DFT-r2SCAN gives CdZnGa4S8 (P-4) an energy above hull of 7 meV/atom, a cohesive energy of 3.54 eV/atom and a density of 3.86 g/cm³.
r2SCAN+rVV10 gives Sr2Zn2As3 (C2/m) a density of 5.33 g/cm³, an energy above competing phases of -2 meV/atom and a cohesive energy of 3.31 eV/atom.
r2SCAN+rVV10 gives C16H20Cu2MgN2O22 (P-1) a quadrupole coupling size (Cu) of 60.7 MHz, a highest NQR line (Cu) of 31.0 MHz, a field gradient Vzz (Mg) of 0.58 ×10²¹ V/m², a field gradient's asymmetry (Mg) of 0.60, a quadrupole coupling size (Mg) of 2.78 MHz and a highest NQR line (Mg) of 0.786 MHz.
DFT-r2SCAN predicts that Nb2Rh3Ir3 (Pmmm) has an interband ε2 (3 eV) of 38 and an interband ε2 (5 eV) of 10.
optB86b-vdW gives laitakarite (Bi4Se2S) a volume of 29.7 Å³ per atom.
DFT-HSE06 gives Ir at the vanadium position in Mg3V2O8 (Cmce) (1 in 4) a lattice constant a of 6.096 Å, a lattice constant b of 11.43 Å, a lattice constant c of 8.342 Å, a mean distance from the doped site to its 4 nearest neighbours of 1.850 Å and a change in volume per atom of 1.640 %.
r2SCAN+rVV10 predicts that TaSe2 (C2/m) has a resistivity times mean free path along worst axis of 72.5 ×10⁻¹⁶ Ω m².
DFT-r2SCAN gives ZrTiCu2Al2 (I-42d) a bulk modulus of 117 GPa.